At the TASK level, BaSbAs [P3m1] shows a density of states N(E) averaged over approximately E$_{F}$ ± 0.2 eV of 0.183 states/eV per atom. According to DFT (r2SCAN), PtRe$_{5}$B [Cmcm] has a V/N of 13 Å^3/atom. According to DFT (r2SCAN), As$_{Ti}$ in a-Ti–O (33.3 at.% Ti and 66.7 at.% O) (arithmetic mean over sites) (remark: the same calculation in HSE06 failed its lab check; a learned potential made the glass) has a (+/0) thermodynamic transition level above the valence band edge of 2.78 eV, a (0/−) thermodynamic transition level above the valence band edge of 1.75 eV and a (+/−) thermodynamic transition level above the valence band edge of 2.26 eV. According to r2SCAN with HSE06 band edges, interstitial O in LiNbO3-type MgTiO3 [R3c] (in the growth that favours it most) (remark: further charges may be stable) has a formation energy in the +1 charge state with the Fermi level at the valence band maximum of 1.93 eV, a formation energy in the 0 charge state with the Fermi level at the valence band maximum of 3.45 eV, a formation energy in the -1 charge state with the Fermi level at the valence band maximum of 6.63 eV and a formation energy in the -2 charge state with the Fermi level at the valence band maximum of 9.39 eV. According to r2SCAN+rVV10, a-SiSrO$_{x}$N$_{y}$ (Si:Sr = 91:9, O:N = 40:60) (remark: a learned potential made the glass) has a density of 2.95 g/cm3. At the hybrid DFT (HSE06) level, Zn$_{5}$S$_{4}$Te [P3m1] (-2% axial strain in the [1-100] direction) shows a calculated band gap of 1.0 eV. According to r2SCAN+rVV10, UCoKSe$_{3}$ [Cmcm] (300 K) has a median v$_{g}$ of heat-carrying phonons along the κ$_{max}$ direction of 1.3 km s⁻¹ and a median phonon scattering time for heat-carrying modes in the direction of best heat conduction of 11 ps. According to r2SCAN+rVV10, C$_{9}$H$_{15}$NO [P2$_{1}$] has an avg. Bader charge (C) of 0.22 e, an avg. Bader charge (H) of 0.04 e, an avg. Bader charge (O) of -1.28 e and an avg. Bader charge (N) of -1.32 e. According to DFT (r2SCAN), Ni$_{5}$Tb$_{2}$C$_{3}$ [P4/mbm] has a CIELAB lightness of 73, a color coordinate a* of 4, a CIELAB yellow-blue coordinate b* of 5 and a colour coordinate C* (CIELAB) of 7. At the DFT (r2SCAN) level, Ca2MgAu3Ge4 [P-4m2] shows a formation energy from the elements of -0.5 eV per atom. According to DFT (r2SCAN), Y$_{Zr}$ in a-Zr–Si–O (16.7 at.% Zr, 16.7 at.% Si and 66.7 at.% O) (site-averaged, E$_{F}$ at the VBM, relative to hcp Y and ω-Zr) (remark: the same calculation in HSE06 failed its lab check; a learned potential made the glass) has a formation energy of the defect with charge 0 of 2.15 eV and a formation energy of the defect with charge -1 of 2.54 eV. According to hybrid DFT (HSE06), Mg$_{6}$K$_{5}$CsF$_{18}$ [Cmcm] has a calculated band gap of 8.5 eV. At the DFT (r2SCAN) level, Zn$_{2}$Cu$_{7}$Y$_{3}$ [R-3m] shows a hyperbolic spectral bandwidth Δ(ħω) of 0.00 eV and a mean ε2 over 800–2500 nm (interband only, no Drude term) of 54. At the DFT (r2SCAN) level, Zn$_{7}$Co$_{16}$Zr$_{6}$ [Fm-3m] shows a formation energy from the elements of -0.1 eV per atom. At the DFT (r2SCAN) level, PdCo$_{2}$La$_{4}$ [I-42d] shows a net spin moment of 0.0 Bohr magnetons per atom. According to DFT (r2SCAN), Ba2CoN2 [I4/mmm] (remark: metallic, and in good metals electrons carry most of the heat) has a K/μ of 2.29, a compressional wave velocity of 4.26 km s⁻¹, a v$_{t}$ of 2.24 km s⁻¹, an average sound velocity of 2.50 km s⁻¹, a Debye temp. of 266 K and a glass limit of κ$_{lat}$ of 0.62 W/(m K). According to r2SCAN+rVV10, hexahydroborite (Ca[B(OH)$_{4}$]$_{2}$·2H$_{2}$O) has an avg. Bader charge (Ca) of 1.65 e, an avg. Bader charge (H) of 0.63 e, an avg. Bader charge (B) of 2.44 e and an avg. Bader charge (O) of -1.41 e. According to DFT (r2SCAN), Nb2V3W6 [C2/m] has a density of 14 g/cm3. At the r2SCAN+rVV10 level, monolayer SnS2 on Ti(0001) (remark: the sheet didn't stay whole) shows a work of separation without relaxation of 9.19 J m-2, an interfacial spacing of 1.52 Å, a work function Φ of the contact of 4.68 eV and a vacuum level shift on adding the 2D layer of 1.39 eV. According to r2SCAN+rVV10, the marcasite-type NiSb$_{2}$(101)/cubic TaN(100) interface has a work of separation per unit area of 1.72 J m-2, a minimum atom–atom distance between film and substrate of 2.83 Å and a ΔΦ (NiSb$_{2}$ relative to TaN) of 1.68 eV. At the hybrid DFT (HSE06) level, Bi$_{3}$IrO$_{7}$ [Cmcm] shows a density of states N(E) averaged over approximately E$_{F}$ ± 0.4 eV of 0.266 states/eV per atom. According to DFT (r2SCAN), Pd2Au2Zn5 [P-1] has an electronic density of states at the Fermi level N(E$_{F}$) of 0.26 per eV per atom. According to DFT (r2SCAN), the (11-1) AlK$_{3}$O$_{3}$ surface [C2/m] has a valence band maximum below the vacuum level of 3.1 eV. At the DFT (r2SCAN) level, the (211) Fe$_{6}$MnSi surface [Pm-3] shows a workfunction of 4.2 eV. At the PET-OMAD-S (machine-learned potential) level, AlCd$_{3}$B$_{8}$ [P6/mmm] shows a wavenumber of the lowest-lying optical phonon at the Brillouin zone centre (negative if imaginary) of -113.9 1/cm. At the N12 level, Ac$_{2}$ZnO$_{4}$ [I4/mmm] shows a bulk modulus K of 146 GPa. At the r2SCAN shifted to the HSE06 gap level, Sm3TaO7 [C2221] shows a static index of refraction (electronic only) of 2.01, an electronic part of the relative permittivity (ε$_{el}$) of 4.04, a refractive index at 589 nm of 2.05, a birefringence in the long-wavelength limit of 0.047, a refractive-index anisotropy at 589 nm of 0.052 and an Abbe number of 39. According to r2SCAN+U, Co$_{2}$SrO$_{4}$ [P2$_{1}$/m] (remark: without LO-TO splitting) has a highest-frequency Γ mode without LO–TO splitting of 643 1/cm. According to DFT (r2SCAN), V3PN [Cmcm] has a F$_{vib}$ including zero-point energy at 50 K of 60 meV per atom, a F$_{vib}$ including zero-point energy at 100 K of 59 meV per atom, a F$_{vib}$ including zero-point energy at 200 K of 50 meV per atom, a F$_{vib}$ including zero-point energy at 298 K of 33 meV per atom, a F$_{vib}$ including zero-point energy at 600 K of -55 meV per atom and a F$_{vib}$ including zero-point energy at 1000 K of -229 meV per atom. At the DFT (r2SCAN) level, Nd8CoGa3 [P63mc] shows an average volume of neodymium atoms by Bader partitioning of 25.0 Å3, an average volume of cobalt atoms by Bader partitioning of 28.1 Å3 and an average volume of gallium atoms by Bader partitioning of 34.7 Å3. According to PBEsol+DMFT, SnRuLa [P4/nmm] has a calculated band gap of 0.0 eV. At the hybrid DFT (HSE06) level, PtRh3Al [Imm2] shows a calculated band gap of 0.0 eV.